Pd1 S1 Sb1 [P213], in the NiSbS lattice by DFT (PBEsol) → electronic density of states near the Fermi level (within about 0.4 eV) 0.361 states/eV per atom
Eu1 K1 Na1 Nb1 O5 [P4/nmm] by r2SCAN meta-GGA → total magnetic moment per atom 0.00 Bohr magnetons per atom
Ge2 S3 Se3 Sn1 [P31m], nanosheet, 1 monolayer by PBE+D3(BJ) (remark: doubtful) → surface electron affinity 5.34 eV
Ge1 Hf1 Ta1 [P4/nmm] by DFT (PBE) → heat of formation -0.55 eV/atom
MoV2 [Fd-3m], on the lattice of TaV2 by r2SCAN meta-GGA → calculated band gap Eg 0.00 eV
β-Ag2Te [P21/c] by HSE06 hybrid DFT → calculated band gap Eg 0.00 eV [experiment: band gap = 0.06 eV (bulk)]
TiTaS2 [P-6m2] by r2SCAN meta-GGA → heat of formation -1.27 eV/atom
Cu1 Nb2 Ru1 [P4/mmm] by r2SCAN meta-GGA (remark: without LO-TO splitting) → top zone-centre optical mode 219 1/cm
S2 Sr1 [I4/mcm] by HSE06+D3 → heat of formation -1.68 eV/atom
Hg3 O10 Se1 Te2 [P21] by r²SCAN+rVV10 → calculated Eg (direct) 2.73 eV
Pb1 Ti3(0001) slab [P63/mmc], 9.5 Å thick by r2SCAN meta-GGA → vacuum work function 4.24 eV
Ge1 Pb1 [F-43m] by CHGNet 0.3.0 (machine-learned potential) → volume 34.1 A^3/atom
As1 B1 In2 Sb2 [I-4m2] by PET-OMat-S (machine-learned potential) → volume 27.6 A^3/atom
Ba3 Mo1 O6 [P21/c] by r2SCAN meta-GGA → volume 16.9 A^3/atom
wurtzite BeTe [P63mc] by DFT (PBEsol) → Hill-averaged shear modulus GH 40.97 GPa, Hill Young's modulus EH 100.4 GPa, c11 120.6 GPa, c12 35.93 GPa, c13 23.89 GPa
Cl3 Cs4 Te2 [P4/mmm] by r²SCAN+rVV10 → lowest plasma energy ħω_p over all polarisations 0.00 eV, total solar absorptance of a smooth, flat surface 44 %, −Re(ε)/Im(ε) at a wavelength of 633 nm 3.49, optical reflectivity at a wavelength of 633 nm 63 %, visible light transmittance of a 10 nm thick film 97 %